First-principles data

DFT-r2SCAN gives Sc2Ti2N3 (space group C2/m) a reflectance dip wavelength of 700 nm and a reflectivity at the dip of 41 %.
DFT-r2SCAN gives Zr12PtIn3 (space group P4/mmm) an In 5p PDOS per atom integrated over occupied states of 2.5 and an indium 5p band centre (filled states only, Fermi level at zero) of -2.25 eV.
DFT-r2SCAN predicts that Ca4OCl6 (space group P63mc) has a high-frequency edge of the phonon DOS of 476 cm-1, a highest long-wavelength LO phonon frequency ωLO of 476 cm-1, a phonon band center of 184 cm-1, a TD derived from the average phonon frequency of 353 K, a max. phononic bandgap width of 90 cm-1 and a ZPE of 34.2 meV/atom.
DFT-r2SCAN predicts that a SrCd3O4(010) slab (space group Imm2) has a surface energy per unit area of 0.6 J m⁻².